{"formula": "Ca5Si3", "sg": "No. 140", "xc": "r2SCAN", "remark": "metallic, and in good metals electrons carry most of the heat", "bulk-to-shear modulus ratio": 1.37, "longitudinal sound velocity [km s⁻¹]": 6.23, "shear wave velocity [km s⁻¹]": 3.79, "mean sound speed [km s⁻¹]": 4.19, "Debye temperature θ_D [K]": 416, "minimum lattice thermal conductivity [W m⁻¹ K⁻¹]": 0.85}
{"formula": "Y4Ir2Pd", "sg": "No. 166", "xc": "r2SCAN", "remark": "metallic, and in good metals electrons carry most of the heat", "bulk-to-shear modulus ratio": 2.59, "longitudinal sound velocity [km s⁻¹]": 4.18, "shear wave velocity [km s⁻¹]": 2.11, "mean sound speed [km s⁻¹]": 2.37, "Debye temperature θ_D [K]": 248, "minimum lattice thermal conductivity [W m⁻¹ K⁻¹]": 0.58}
{"formula": "LaMnInS3", "sg": "Pnma", "xc": "r2SCAN", "bulk-to-shear modulus ratio": 1.99, "longitudinal sound velocity [km s⁻¹]": 3.91, "shear wave velocity [km s⁻¹]": 2.15, "mean sound speed [km s⁻¹]": 2.39, "Debye temperature θ_D [K]": 245, "minimum lattice thermal conductivity [W m⁻¹ K⁻¹]": 0.54}
{"formula": "Sr3MgV2O9", "sg": "No. 164", "xc": "r2SCAN", "bulk-to-shear modulus ratio": 1.54, "longitudinal sound velocity [km s⁻¹]": 7.43, "shear wave velocity [km s⁻¹]": 4.38, "mean sound speed [km s⁻¹]": 4.85, "Debye temperature θ_D [K]": 638, "minimum lattice thermal conductivity [W m⁻¹ K⁻¹]": 1.8}
{"formula": "Ni9Si2Sb", "sg": "P4/mmm", "xc": "r2SCAN", "remark": "metallic, and in good metals electrons carry most of the heat", "bulk-to-shear modulus ratio": 2.15, "longitudinal sound velocity [km s⁻¹]": 6.36, "shear wave velocity [km s⁻¹]": 3.40, "mean sound speed [km s⁻¹]": 3.80, "Debye temperature θ_D [K]": 507, "minimum lattice thermal conductivity [W m⁻¹ K⁻¹]": 1.5}
{"formula": "V3(PO4)4", "sg": "No. 14", "xc": "r²SCAN+U", "bulk-to-shear modulus ratio": 1.43, "longitudinal sound velocity [km s⁻¹]": 5.78, "shear wave velocity [km s⁻¹]": 3.48, "mean sound speed [km s⁻¹]": 3.85, "Debye temperature θ_D [K]": 493, "minimum lattice thermal conductivity [W m⁻¹ K⁻¹]": 1.3}
{"formula": "MgNi6Si4", "sg": "No. 187", "xc": "r2SCAN", "remark": "metallic, and in good metals electrons carry most of the heat", "bulk-to-shear modulus ratio": 3.24, "longitudinal sound velocity [km s⁻¹]": 6.44, "shear wave velocity [km s⁻¹]": 3.01, "mean sound speed [km s⁻¹]": 3.39, "Debye temperature θ_D [K]": 441, "minimum lattice thermal conductivity [W m⁻¹ K⁻¹]": 1.3}
{"formula": "Dy6Ni2Ga", "sg": "No. 71", "xc": "r2SCAN", "remark": "metallic, and in good metals electrons carry most of the heat", "bulk-to-shear modulus ratio": 2.48, "longitudinal sound velocity [km s⁻¹]": 3.27, "shear wave velocity [km s⁻¹]": 1.67, "mean sound speed [km s⁻¹]": 1.87, "Debye temperature θ_D [K]": 193, "minimum lattice thermal conductivity [W m⁻¹ K⁻¹]": 0.44}
{"formula": "LaNiAgSn2", "sg": "No. 129", "xc": "r2SCAN", "remark": "metallic, and in good metals electrons carry most of the heat", "bulk-to-shear modulus ratio": 2.29, "longitudinal sound velocity [km s⁻¹]": 4.15, "shear wave velocity [km s⁻¹]": 2.18, "mean sound speed [km s⁻¹]": 2.44, "Debye temperature θ_D [K]": 259, "minimum lattice thermal conductivity [W m⁻¹ K⁻¹]": 0.60}
{"formula": "Ho2Ru2O7", "sg": "No. 227", "xc": "r2SCAN", "bulk-to-shear modulus ratio": 2.17, "longitudinal sound velocity [km s⁻¹]": 6.47, "shear wave velocity [km s⁻¹]": 3.46, "mean sound speed [km s⁻¹]": 3.86, "Debye temperature θ_D [K]": 506, "minimum lattice thermal conductivity [W m⁻¹ K⁻¹]": 1.4}
{"formula": "phosgenite (Pb2(CO3)Cl2)", "xc": "r2SCAN", "bulk-to-shear modulus ratio": 2.60, "longitudinal sound velocity [km s⁻¹]": 3.39, "shear wave velocity [km s⁻¹]": 1.71, "mean sound speed [km s⁻¹]": 1.91, "Debye temperature θ_D [K]": 215, "minimum lattice thermal conductivity [W m⁻¹ K⁻¹]": 0.54}
{"formula": "FeSn(BO3)2", "sg": "No. 2", "xc": "r²SCAN+U", "bulk-to-shear modulus ratio": 2.47, "longitudinal sound velocity [km s⁻¹]": 7.13, "shear wave velocity [km s⁻¹]": 3.66, "mean sound speed [km s⁻¹]": 4.10, "Debye temperature θ_D [K]": 568, "minimum lattice thermal conductivity [W m⁻¹ K⁻¹]": 1.7}
{"formula": "AgBi2O3F", "sg": "No. 11", "xc": "r²SCAN+rVV10", "bulk-to-shear modulus ratio": 2.54, "longitudinal sound velocity [km s⁻¹]": 3.28, "shear wave velocity [km s⁻¹]": 1.67, "mean sound speed [km s⁻¹]": 1.87, "Debye temperature θ_D [K]": 221, "minimum lattice thermal conductivity [W m⁻¹ K⁻¹]": 0.58}
{"formula": "BaNiP2O7", "sg": "No. 2", "xc": "r²SCAN+U", "bulk-to-shear modulus ratio": 1.73, "longitudinal sound velocity [km s⁻¹]": 5.08, "shear wave velocity [km s⁻¹]": 2.90, "mean sound speed [km s⁻¹]": 3.22, "Debye temperature θ_D [K]": 408, "minimum lattice thermal conductivity [W m⁻¹ K⁻¹]": 1.1}
{"formula": "CaAg2SnS4", "sg": "No. 23", "xc": "r2SCAN", "bulk-to-shear modulus ratio": 3.86, "longitudinal sound velocity [km s⁻¹]": 3.13, "shear wave velocity [km s⁻¹]": 1.37, "mean sound speed [km s⁻¹]": 1.55, "Debye temperature θ_D [K]": 160, "minimum lattice thermal conductivity [W m⁻¹ K⁻¹]": 0.40}
{"formula": "Y2OSe2", "sg": "No. 62", "xc": "r2SCAN", "bulk-to-shear modulus ratio": 2.18, "longitudinal sound velocity [km s⁻¹]": 4.73, "shear wave velocity [km s⁻¹]": 2.52, "mean sound speed [km s⁻¹]": 2.82, "Debye temperature θ_D [K]": 299, "minimum lattice thermal conductivity [W m⁻¹ K⁻¹]": 0.69}